Computed values

1. Li2ZnS2 [P4_2/nmc, no. 137]: r2SCAN, averaged at 300 K, over all directions average hole effective mass 1.12 m₀